DFT results

Compound; Space group; System; Theory; Remark; Result; measured
Sn2ClF3; P213; (201) surface; DFT-r2SCAN; -; surface energy 0.27 J/m2; -
Y3AgAu; Cmcm; -; DFT-r2SCAN; -; states at Fermi level with spin-orbit coupling 0.56 per eV per atom; -
Ca2BiVO6; Cmc21; N on O's site; the study of a defect (r2SCAN, against HSE06's band edges, with one trapped carrier's self-interaction removed); -; defect's formation energy in mid-gap, under the growth that favours it 2.70 eV; -
Sc5PSe4; I4/m; -; DFT-r2SCAN; -; calculated band gap 0.00 eV; -
Zn2SiO4-V; Imma; -; DFT-r2SCAN; -; "energy above hull 83 meV/atom; cohesive energy 4.89 eV/atom; density 5.35 g/cm³"; density 5.34 g/cm³ (beta (modified spinel))
Mg3N2 (magnesium nitride); R-3c; calculated at 600 K; DFT-r2SCAN; -; "lattice thermal conductivity (a) 7.5 W/(m K); lattice thermal conductivity (b) 7.5 W/(m K); lattice thermal conductivity (c) 8.3 W/(m K)"; -
PrFe2B2; I4/mmm; -; r2SCAN+rVV10; -; "shear modulus 74 GPa; Young's modulus 189 GPa"; -
ordered Hg0.5Cd0.5Se; P3m1; p-type carriers; r2SCAN with spin–orbit coupling; The undoped crystal's own electrons and holes change the coefficient by 10 μV/K or more up to 10¹⁹ per cm³ at 300 K, up to 10¹⁹ at 600 K and up to 10²⁰ at 900 K, and the second set's often at heavier doping and lower temperature too. Those values, of which some even have their sign reversed, hang on the gap, and on giving electrons and holes the same relaxation time. r2SCAN usually makes a gap too narrow. HSE06 gives these bands a gap of 0.47 eV; "highest power factor over relaxation time (300 K) 5.2 ×10¹⁰ W/(m K² s); highest power factor over relaxation time (600 K) 19 ×10¹⁰ W/(m K² s); highest power factor over relaxation time (900 K) 37 ×10¹⁰ W/(m K² s)"; -
Ru2Al3; I4/mmm; -1.5% biaxial strain in the (110) plane; DFT-PBEsol; -; "density of states within about 0.2 eV of the Fermi level 0.265 states/eV per atom; energy relative to the unstrained cell 7.669 meV/atom; mean in-plane stress, positive in tension -6.355 GPa"; -
MgLaAg2; R-3m; -; PET-OMAD-S (machine-learned potential); -; lowest optical phonon at the zone centre (negative if imaginary) 83.58 cm⁻¹; -
Co5Pt; C2/m; -; DFT-PBEsol; -; "mean spin polarisation of a current that phonons alone scatter 91 %; largest spin polarisation along any direction of a current that phonons alone scatter 93 %; size of the mean spin polarisation of a current that phonons alone scatter 91 %; phonon-limited resistivity at 300 K along the best direction 2.95 μΩ cm"; -
SrAu3Al2; Cmcm; -; DFT-r2SCAN; -; "quadrupole coupling size (Al) 3.84 MHz; highest NQR line (Al) 1.06 MHz"; -
ScSiTe3; P-31m; electrons; HSE06 with spin–orbit coupling; -; "Seebeck coefficient at 300 K (doping 1e+18 per cm³) -531 μV/K; Seebeck coefficient at 300 K (doping 1e+19 per cm³) -335 μV/K; Seebeck coefficient at 300 K (doping 1e+20 per cm³) -159 μV/K; Seebeck coefficient at 300 K (doping 1e+21 per cm³) -44 μV/K"; -
Immm Na2PtO2(001) on C2/c ZrMo2O8(001); -; -; r2SCAN+rVV10 with HSE06 band edges; -; "valence offset (film less substrate) 3.16 eV; conduction offset (film less substrate) 2.02 eV"; -
YMg10Ag2; Fmmm; -; DFT-r2SCAN; -; "field gradient Vzz (Y) 0.64 ×10²¹ V/m²; field gradient's asymmetry (Y) 0.10; field gradient Vzz (Ag) 4.08 ×10²¹ V/m²; field gradient's asymmetry (Ag) 0.83"; -
SrGaGe; P63/mmc; (10-14) surface; DFT-r2SCAN; -; work function 3.45 eV; -
K2Sb3Te6; C2/m; -; r2SCAN+rVV10; -; volume 36.7 Å³/atom; -
Y2PtCu3Ge4; P-4m2; -; DFT-r2SCAN; -; "width of hyperbolic range 0.00 eV; mean interband ε2 from 800 to 2500 nm 35"; -
TiPt2Ge3; Pm; at the lattice parameters of HfPt2Ge3; DFT-PBEsol; doubtful: it relaxed to a cell whose proportions differ from the given one's by over 8%; "density of states within about 0.2 eV of the Fermi level 0.643 states/eV per atom; Drude plasma energy (mean over directions) 3.159 eV; resistivity times mean free path, ρλ (mean over directions) 18.06 10⁻¹⁶ Ω m²"; -
InGa2Sc3N6; Amm2; -2% equibiaxial strain in (001); DFT-PBEsol; -; mean electron mass 0.11 m_e; -
Sr3In4Al2; C2/m; -; DFT-PBEsol; without LO-TO splitting; top optical phonon 263 cm-1; -
FrFe2Cl7; Aea2; -; r2SCAN+U; -; "largest atomic moment 3.87 μB; magnetisation 0.00 T; lead of parallel spins over the best other order -24 meV per magnetic atom"; -
C4H5N3O2; P1; -1.5% uniaxial deformation along [100]; HSE06+BSE; -; "binding energy of the lowest direct exciton 2.713 eV; energy of the lowest bright exciton 2.311 eV"; -
ZnGa2O4(100) [Fd-3m] with a Si(100) [Fd-3m] overlayer; -; -; r2SCAN+rVV10 with HSE06 band edges; -; "valence offset (film less substrate) 3.36 eV; conduction offset (film less substrate) 0.0560 eV"; -
Sb2Se3; Fdd2; -; HSE06 with spin–orbit coupling; -; "undoped conductivity over relaxation time (a, 300 K) 0.00027 ×10¹⁸ per Ω m s; undoped conductivity over relaxation time (a, 600 K) 0.046 ×10¹⁸ per Ω m s; undoped conductivity over relaxation time (a, 900 K) 0.43 ×10¹⁸ per Ω m s; undoped conductivity over relaxation time (b, 300 K) 0.0018 ×10¹⁸ per Ω m s; undoped conductivity over relaxation time (b, 600 K) 0.24 ×10¹⁸ per Ω m s; undoped conductivity over relaxation time (b, 900 K) 1.7 ×10¹⁸ per Ω m s"; -
ScMn2Co9; R-3m; -; DFT-r2SCAN; -; "magnetisation 1.77 T; spin polarisation at Fermi level -67 %"; -
Zr11VO24; P1; -; r2SCAN+U; -; "shear modulus 87.4 GPa; Young's modulus 229 GPa; Poisson ratio 0.31; density 5.67 g/cm³; hydrostatic bulk modulus 201 GPa; universal anisotropy index 0.36"; -
Bi(0001) on Mo-ended Mo3Si(110) (A15 structure); -; -; r2SCAN+rVV10; -; "work of separation 2.97 J/m²; contact angle 0 degrees; spacing 1.18 Å"; -
ordered Pb2Se2.5S0.5; C2/m; -; DFT-r2SCAN; doubtful: it relaxed to a cell whose proportions differ from the given one's by over 8%; volume 30.7 Å³/atom; -
Sc3Ru2Cu; P4/mmm; -; DFT-r2SCAN; -; "colour CIELAB (L*) 74; colour CIELAB (a*) -3; colour CIELAB (b*) -1; colour CIELAB (C*) 3"; -
LiHfSbS4; Imma; -; DFT-r2SCAN; -; "energy above hull 13 meV/atom; cohesive energy 4.41 eV/atom; density 4.52 g/cm³; formation energy with spin-orbit coupling -1.221 eV/atom"; -
LiNb8O10; I41/amd; -; DFT-r2SCAN; -; energy of formation -2.30 eV/atom; -